DFT results

We ran r2SCAN on Ca₃Sr₇Ba₂ [P2/m, #10] and found that its spin polarisation at Fermi level is 13 %.